We ran DFT (r2SCAN) on hexagonal TiFeSi [No. 189] and found that its E_form is -0.65 eV per atom.

When defect chalcopyrite HgGa2Te4 is calculated with r²SCAN+rVV10, the E_form is -0.35 eV per atom.

We ran DFT (r2SCAN) on orthorhombic CaZnAl2 [No. 63] and found that its E_form is -0.27 eV per atom.

When tetragonal LaCuBi2 [No. 129] is calculated with DFT (r2SCAN), the E_form is -0.64 eV per atom.

When monoclinic ordered Ta0.5Nb0.5Mo [No. 10] is calculated with MACE-MPA-0 (machine-learned potential), the E_form is -0.08 eV per atom.

When InGaAs2 [P3m1] is calculated with MACE-MPA-0 (machine-learned potential), the E_form is -0.27 eV per atom.

We ran r²SCANh on triclinic NaAs3O4Cl2 [No. 1] and found that its E_form is -1.31 eV per atom.

We ran DFT (r2SCAN) on NaLaPb [Pnma] and found that its E_form is -0.56 eV per atom.

We ran DFT (r2SCAN) on tetragonal BaPd2InSn [No. 129] and found that its E_form is -0.72 eV per atom.

We ran DFT (PBE) on NaLuS2 [R-3m] and found that its E_form is -1.83 eV per atom.

When ZnHgSe2 [P3m1] is calculated with DFT (PBEsol), the E_form is -0.40 eV per atom.

When orthorhombic SrCaSn [No. 62] is calculated with r²SCAN+rVV10, the E_form is -0.82 eV per atom.

When rhombohedral CsLuO2 [No. 160] is calculated with DFT (r2SCAN), the E_form is -2.83 eV per atom.

We ran hybrid DFT (HSE06) on CuZnTeI [P3m1] and found that its E_form is -0.49 eV per atom.

We ran DFT (r2SCAN) on rhombohedral CaZrSe2 [No. 166] and found that its E_form is -1.72 eV per atom.

We ran DFT (r2SCAN) on orthorhombic B3O4F [No. 40] and found that its E_form is -2.56 eV per atom.

We ran hybrid DFT (HSE06) on orthorhombic NaCa3Ag2Sb3 [No. 38] and found that its E_form is -0.84 eV per atom.

When cubic Mg4Ag3Au [No. 229] is calculated with PET-OMAD-S (machine-learned potential), the E_form is -0.34 eV per atom.

We ran r²SCAN+rVV10 on rhombohedral YCuOSe [No. 166] and found that its E_form is -2.18 eV per atom.

When LaMg2Ge2 [P-3m1] is calculated with DFT (r2SCAN), the E_form is -0.57 eV per atom.

We ran r²SCAN+rVV10 on tetragonal Li4UO5 [No. 87] and found that its E_form is -2.73 eV per atom. In the lab, it shows a formation enthalpy of -2639.4 kJ/mol (298.15 K, solution calorimetry).

When trigonal Al2TeO6 [No. 149] is calculated with r²SCAN+rVV10, the E_form is -2.33 eV per atom.

When monoclinic BaNi2Sb2 [No. 12] is calculated with r²SCAN+rVV10, the E_form is -0.61 eV per atom.

We ran hybrid DFT (HSE06) on tetragonal AgAuI2 [No. 84] and found that its E_form is -0.27 eV per atom.